First-principles data

[r²SCAN] lithium tetrafluoroaluminate (space group C2/c, No. 15): cell volume (24 atoms) = 268.1 Å³
[vdW-DF-C09] Ba2LaSbO6 (space group R-3, No. 148): cell volume (hexagonal axes) = 484.5 Å³, number of atoms in the cell = 30, volume per atom = 16.15 Å³